DFT results

crystal	space group	system	theory	remark	thermoelectric power at 300 K and a carrier density of 1e+18 cm⁻³ [uV/K]	thermoelectric power at 300 K and a carrier density of 1e+19 cm⁻³ [uV/K]	thermoelectric power at 300 K and a carrier density of 1e+20 cm⁻³ [uV/K]	thermoelectric power at 300 K and a carrier density of 1e+21 cm⁻³ [uV/K]
Ba(C2H2O4)(C2O4)·2H2O	C2/c	CB electrons	r2SCAN + spin-orbit coupling	The electrons are so heavy that they may hop rather than move in bands, which the calculation assumes	-776	-578	-379	-174
Nb2S9	P-1	CB electrons	r2SCAN + spin-orbit coupling	The undoped crystal's own electrons and holes change the coefficient by 10 μV/K or more up to 10¹⁸ per cm³ at 900 K, and the second set's often at heavier doping and lower temperature too. Those values hang on the gap, and on giving electrons and holes the same relaxation time. r2SCAN usually makes a gap too narrow. HSE06 gives these bands a gap of 2.04 eV	-635	-437	-243	-75
pyrite-type MgSe2	-	CB electrons	HSE06 + spin-orbit coupling	-	-614	-417	-226	-83
ScIn(BO3)2	R-3	CB electrons	HSE06 + spin-orbit coupling	-	-442	-247	-82	-41